| formula | symmetry | case | functional | result |
|---|---|---|---|---|
| ZnBeTe2 | P-4m2 | - | r²SCAN + SOC | intrinsic Seebeck coefficient at 900 K with DOS scattering -439 μV/K |
| Ca2Ag4InGa3 | P-4m2 | - | r2SCAN | unscreened Drude plasma frequency ħω_p 6.11 eV; minimum Drude plasma frequency over polarization directions 5.42 eV; lowest plasmon energy 10.96 eV; −Re(ε)/Im(ε) at a wavelength of 633 nm 1.4; solar absorptance αs (opaque) 25 %; T_lum (film thickness 10 nm) 38 % |
| Mn3Fe2Cr(PO4)6 | P1 | - | r²SCAN+U | shortest P–O distance 1.48 angstrom; shortest Mn–O distance 1.84 angstrom; shortest Cr–O distance 1.91 angstrom; shortest Fe–O distance 1.94 angstrom |
| Sn(IO3)4 | P-1 | Cr_Sn, chemical potentials set by the host's decomposition products | r²SCAN+rVV10 with HSE06 band edges | formation energy E_f of the defect with charge -4 for a Fermi level at the top of the valence band 14.27 eV |